| Crystal | Space group | System | Method | Remark | Result |
|---|---|---|---|---|---|
| KFeHBP2O9 | P-1 | - | r2SCAN+U | - | stiffness matrix element C11 140 GPa; stiffness matrix element C12 39.5 GPa; stiffness matrix element C13 43.1 GPa; stiffness matrix element C22 81.7 GPa; stiffness matrix element C23 60.7 GPa; stiffness matrix element C33 139 GPa |
| AcCs2IO6 | No. 166 | - | r2SCAN shifted to the HSE06 gap | - | ordinary refractive index at 589 nm 1.82; nc(589 nm) 1.85 |
| Hf2N2S | No. 71 | O dopant on a N site (O_{N}) | r2SCAN with HSE06 band edges | further charges may be stable | ε(0/+) − Ev 3.19 eV; Ec − ε(0/+) 0.01 eV |
| AgBi2Cl8 | P-1 | - | r2SCAN+rVV10 | - | E above hull 58 meV/atom; cohesive energy 2.70 eV atom⁻¹; mass per unit volume 4.07 g/cm^3; formation energy E_f calculated with spin–orbit coupling (SOC) -0.916 eV atom⁻¹ |
| BaSr2Ti2GeO9 | P4/mmm | - | r2SCAN+rVV10 | - | average volume per atom 11.8 Å^3/atom |
| scandium cobalt germanide ScCo3Ge2 | No. 191 | - | DFT-r2SCAN | - | average atomic basin volume of scandium from Bader analysis 11.4 Å³; average atomic basin volume of cobalt from Bader analysis 13.7 Å³; average atomic basin volume of germanium from Bader analysis 14.8 Å³ |
| UIr3 | Pm-3m | (111) surface, 6.9 Å film | DFT-r2SCAN | - | density of electronic states g(E) within roughly 0.2 eV on either side of the Fermi level 1.153 states/eV per atom |
| NaTlGa2Te4 | I422 | - | r2SCAN+rVV10 | - | in-plane (ab) electron effective mass 0.32 m₀; electron effective mass along c 0.15 m₀ |